We ran DFT-r2SCAN on GdWN₃ (space group P2₁/m, no. 11) and found that its energy above hull is 8 meV/atom, its cohesive energy is 6.43 eV/atom, its density is 8.05 g/cm³ and its formation energy with spin-orbit coupling is -1.146 eV/atom.

We ran DFT-r2SCAN on AlRhO₃ (space group P6₃/mmc, no. 194) and found that its highest polar longitudinal frequency is 785 cm-1.

We ran r²SCAN+rVV10 on cubic AlAs(110) covered by hexagonal Cr₂AlC(10-10) and found that its shortest distance across is 2.47 Å and its interface dipole is 0.11 eV.

We ran DD-RSH-CAM on the Si_{N} defect in β-silicon nitride (space group P6₃/m, no. 176) (crystallographic site 2c: x/a = 1/3, y/b = 2/3, z/c = 0.25) (remark: further charges may be stable) and found that its zero phonon line (hole capture at charge -1) is 4.92 eV, its relaxation energy (hole capture at charge -1) is 0.77 eV, its mean phonon energy (hole capture at charge -1) is 90 meV, its lower bound on the Huang Rhys factor (hole capture at charge -1) is 8.6, its classical barrier to nonradiative capture (hole capture at charge -1) is 5.55 eV and its emission peak if radiative (hole capture at charge -1) is 4.15 eV.

We ran r²SCAN + SOC on holes in SnS2 (space group R-3m) and found that its highest power factor over relaxation time (300 K) is 34 ×10¹⁰ W/(m K² s), its highest power factor over relaxation time (600 K) is 67 ×10¹⁰ W/(m K² s) and its highest power factor over relaxation time (900 K) is 93 ×10¹⁰ W/(m K² s).

When C₈H₈HoNO₉ (space group P-1, no. 2) is calculated with r²SCAN+rVV10 (remark: 4f levels left out), the energy above hull is 131 meV/atom and the density is 2.73 g/cm³.

When a neutral In vacancy in YCdInS4 (space group Imma) (In-rich) is calculated with DFT-r2SCAN, the unrelaxed formation energy is 6.51 eV and the change of net moment is 1 μB.

We ran PBEsol+SOC on the Au_{Pt} defect (site 2 of 5) in V₃FePt₁₂ (space group P4/mmm, no. 123) (4.17% Au doping) and found that its density of states within about 0.4 eV of the Fermi level is 1.098 states/eV per atom, its net spin moment of the cell is 15.22 μB, its largest spin moment on one atom is 3.214 μB and its largest orbital moment on one atom, in size is 0.086 μB.

When CdZnGe₂As₄ (space group I-4, no. 82) is calculated with DFT-r2SCAN, the bulk modulus is 65 GPa.

When K₂Bi₂SnS₆ (space group C2/m, no. 12) is calculated with DFT-HSE06, the calculated least direct gap is 2.32 eV, the calculated band gap with spin-orbit coupling is 1.69 eV and the calculated least direct gap with spin-orbit coupling is 1.82 eV.

We ran vdW-DF2 on SrGe4Se2S3 (space group Immm) and found that its volume is 26 Å³/atom.

When Ca2Zn3GaAl4 (space group P-4m2) is calculated with DFT-r2SCAN, the plasma frequency is 5.26 eV, the rms Fermi velocity is 8.13 ×10⁵ m/s, the resistivity times mean free path is 15.6 ×10⁻¹⁶ Ω m², the lowest plasma frequency is 3.98 eV, the highest plasma frequency is 5.80 eV and the resistivity times mean free path along best axis is 13.7 ×10⁻¹⁶ Ω m².

When Ca2MnPd3Sb4 (space group P-4m2) is calculated with DFT-r2SCAN, the shear modulus is 16.7 GPa, the Young's modulus is 46.9 GPa, the Poisson ratio is 0.40, the density is 6.87 g/cm³, the hydrostatic bulk modulus is 78.3 GPa and the universal anisotropy index is 0.35.

We ran r²SCAN + SOC on Hf₂ZrNiPd₃As₄ (space group Pm, no. 6) (remark: The undoped crystal's own electrons and holes change the coefficient by 10 μV/K or more up to 10²⁰ per cm³ at 300 K, up to 10²¹ at 600 K and up to 10²¹ at 900 K, and the second set's often at heavier doping and lower temperature too. Those values, of which some even have their sign reversed, hang on the overlap, and on giving electrons and holes the same relaxation time. r2SCAN can close a real gap. HSE06 gives these bands no gap) and found that its undoped conductivity over relaxation time (300 K) is 19 ×10¹⁸ per Ω m s, its undoped conductivity over relaxation time (600 K) is 21 ×10¹⁸ per Ω m s and its undoped conductivity over relaxation time (900 K) is 24 ×10¹⁸ per Ω m s.

When interstitial N in Sr2O(CN2) (space group R-3m) (in the growth that favours it most) is calculated with r²SCAN with HSE06 band edges, the formation energy with Fermi level in mid gap is 3.88 eV.

When Ti₂Os₄SnGe (space group P4/mmm, no. 123) is calculated with DFT-r2SCAN, the net magnetic moment is 0.0 μB/atom.